Compound & Symmetry & System & Method & Lattice thermal conductivity without isotope scattering [W m-1 K-1] & Constant-volume heat capacity [MJ/(m³ K)] & Heat-capacity-weighted mean anharmonic linewidth relative to frequency (%) & Cubic force at classical thermal amplitudes (% of harmonic) \\
\hline
BaPdO$_3$ & P6$_3$cm & temp. 300 K & DFT-r2SCAN & 11 & 2.19 & 1.4 & 15 \\
Mg4P6N12S & I-43m & at 300 K & DFT-r2SCAN & 43 & 1.95 & 0.55 & 11 \\